When C38H32Cl4Si2 (space group P-1, triclinic) is calculated with r²SCAN+rVV10, the unit-cell volume (76 atoms) is 823.8 Å³.

When Au2SiS3 (space group Cc) is calculated with HSEsol+SOC, the unit-cell volume is 511.4 Å³ and the number of atoms in the cell is 24.

When MoGeSi (space group Cmmm) is calculated with r²SCAN, the unit-cell volume (Z = 4) is 170.4 Å³ and the volume per atom is 14.20 Å³.

We ran r²SCAN on Ba8SbAs3H4 (space group I4mm, tetragonal) and found that its unit-cell volume (Z = 2) is 949.8 Å³.

We ran LDA on dinickel germanide (space group P6_3/mmc, hexagonal) and found that its unit-cell volume (Z = 2) is 67.14 Å³.

We ran PBE+U on iron gallium fluoride (FeGaF5) (space group Cmcm, orthorhombic) and found that its unit-cell volume is 372.4 Å³ and its number of formula units Z is 4.

When the La-Pd-Cu compound LaPd4Cu2 (space group I4/mmm, tetragonal) is calculated with r²SCAN, the unit-cell volume is 231.7 Å³ and the number of atoms in the cell is 14.

We ran r²SCAN on the Zr-Ni-In-Al compound Zr2Ni4InAl (space group P-3m1, trigonal) and found that its unit-cell volume is 121.7 Å³ and its number of formula units Z is 1.